Task: estimate the HSE06 result for tetragonal WVSi4 (P4/nmm, #129).
Answer: unit cell volume 155.1 Å³ and number of atoms in the cell 12

Task: estimate the PBEsol result for triclinic Cu4Ge2S2TeSe3 (P1, #1).
Answer: unit cell volume 251.6 Å³ and number of atoms in the cell 12